{"compound": "In2Al3GaP3As3", "space_group": "P1", "method": "PBE0", "remark": "doubtful: it includes the strain energy of another functional's geometry", "energy of mixing from In2Ga4P3As3 and In2Al4P3As3 in the P1 structure [meV/atom]": 2.886}
{"compound": "Rb3Ba2USe6", "space_group": "C2/m", "method": "r2SCAN+rVV10", "electron mass (along b) [m_e]": 3.7, "electron mass (at 3° from a) [m_e]": 10, "electron mass (at 3° from the normal to the ab plane) [m_e]": 12}
{"compound": "HgZn5Te6", "space_group": "R3, rhombohedral", "system": "neutral Zn_Te (site 2 of 4), 24-atom simulation cell", "method": "DFT-PBEsol", "remark": "doubtful: the moment doesn't fit the electron count, so bands are partly filled on this k-mesh", "net spin moment of the cell [μB]": 0.518, "largest spin moment on one atom [μB]": 0.077}
{"compound": "HfNbCrN3", "space_group": "C2/c, monoclinic", "method": "PET-OMat-S (machine-learned potential)", "highest zone-centre vibration of the computed cell [cm⁻¹]": 638.4, "energy relative to the Imm2 order [meV/atom]": -21.40}
{"compound": "Ti2Pd", "space_group": "Cmcm, orthorhombic", "method": "DFT-r2SCAN", "formation energy [eV/atom]": -0.36}
{"compound": "PtS6F2", "space_group": "C2/m, monoclinic", "system": "fixed NiS6F2 cell", "method": "DFT-HSE06", "theoretical band gap [eV]": 2.44}
{"compound": "Zr4BN2", "space_group": "Cmcm, orthorhombic", "method": "isotropic Eliashberg theory in r2SCAN", "superconducting temperature by isotropic Eliashberg theory in r2SCAN, with any correction for spin-orbit coupling [K]": 0.2}
{"compound": "Zr4AgGa", "space_group": "I422, tetragonal", "method": "DFT-r2SCAN", "resistivity from phonons at 300 K (in the basal plane) [μΩ cm]": 167.8, "resistivity from phonons at 300 K (along c) [μΩ cm]": 58.49, "electron-phonon coupling constant λ": 0.586, "electrons' mean free path at 300 K [nm]": 2.510}